r2SCAN+rVV10 run on I-42d MgGeP2(110) on I-42d CdSiAs2(110) (remark: not checked against measurements) finished: valence band offset Ev(film) − Ev(substrate) = -0.56 eV, conduction band offset Ec(film) − Ec(substrate) = 0.01 eV
HSE06 hybrid DFT run on amorphous O₄₅.₄₅Si₃₆.₃₆N₁₈.₁₈, W_Si defect (remark: this method missed its lab check in oxides; a learned potential made the glass; HSE06 spreads holes too much in silica; often inside a band) finished: site-to-site standard deviation of the vertical transition level (+1 → +2) relative to the valence band maximum = 0.39 eV